Simulation summary

According to r2SCAN, Fe<sub>4</sub>RuIr<sub>3</sub> (space group I4/mmm, tetragonal) has a field gradient's asymmetry (Fe) of 0.98, a field gradient Vzz (Ru) of 0.10 ×10²¹ V/m², a field gradient's asymmetry (Ru) of 0.00, a quadrupole coupling size (Ru) of 1.16 MHz and a highest NQR line (Ru) of 0.348 MHz.
According to r2SCAN, LaCuAu (space group P-6m2, hexagonal) has a field gradient's asymmetry (La) of 0.00, a field gradient Vzz (Cu) of 6.89 ×10²¹ V/m² and a field gradient's asymmetry (Cu) of 0.00.
According to r2SCAN, YPd<sub>4</sub>Sn<sub>12</sub> (space group Im-3, cubic) has a field gradient's asymmetry (Sn) of 0.93.
At the r2SCAN level, KNa<sub>4</sub>Cu<sub>3</sub>Cl<sub>12</sub> (space group Im-3, cubic) shows a field gradient's asymmetry (Cu) of 0.04, a quadrupole coupling size (Cu) of 54.8 MHz, a highest NQR line (Cu) of 27.4 MHz, a field gradient Vzz (Cl) of 17.2 ×10²¹ V/m², a field gradient's asymmetry (Cl) of 0.31 and a quadrupole coupling size (Cl) of 33.9 MHz.
According to r2SCAN, ZnZr<sub>2</sub>Se<sub>4</sub> (space group Fd-3m, cubic) has a field gradient's asymmetry (Se) of 0.00.
At the r²SCAN+rVV10 level, CeHgBr<sub>6</sub> (space group P-31m, trigonal) shows a field gradient's asymmetry (Ce) of 0.01, a field gradient Vzz (Br) of 18.5 ×10²¹ V/m², a field gradient's asymmetry (Br) of 0.81, a quadrupole coupling size (Br) of 138 MHz and a highest NQR line (Br) of 76.0 MHz.
According to r2SCAN, BaIrZnIn<sub>2</sub> (space group P4/mmm, tetragonal) has a field gradient's asymmetry (Ba) of 0.00, a field gradient Vzz (Zn) of -15.0 ×10²¹ V/m² and a field gradient's asymmetry (Zn) of 0.00.
At the r²SCAN+rVV10 level, Hg3HfS2Cl6 (space group P21/c) shows a field gradient's asymmetry (Hf) of 0.34, a field gradient Vzz (S) of -8.60 ×10²¹ V/m² and a field gradient's asymmetry (S) of 0.15.